DFT results

crystal & symmetry & theory & remark & result \\
\hline
AgHBrI & Pm & PET-MAD-S 1.6 (machine-learned potential) & - & unit cell volume (Z = 1) 116.3 Å³ \\
CsKGe2Sb2 & P3m1 & PET-OMat-S (machine-learned potential) & - & unit cell volume 212.7 Å³; number of formula units Z 1 \\
Cs2Pd3PtH2 (cesium palladium platinum hydride) & R-3m & r²SCAN & - & unit cell volume (hexagonal axes) 450.0 Å³; number of formula units Z 3 \\
K2TlHgBr5 & Cmc21 & r2SCAN+rVV10 & - & unit cell volume 1242 Å³; number of formula units Z 4; volume per atom 34.50 Å³ \\
Zn2GeO4 & I-42d & SOGGA11 & - & unit cell volume (Z = 4) 358.6 Å³ \\
Sn2SeTe3 & P3m1 & r2SCAN+rVV10 & - & unit cell volume 182.4 Å³; number of formula units Z 1 \\
PtCuAl4 & Cmme & EAM (force field) & doubtful: it relaxed to a cell whose proportions differ from the given one's by over 8% & unit cell volume (24 atoms) 394.8 Å³ \\
Cr2ZnN (chromium zinc nitride) & P63/mmc & r²SCAN & - & unit cell volume (8 atoms) 84.71 Å³ \\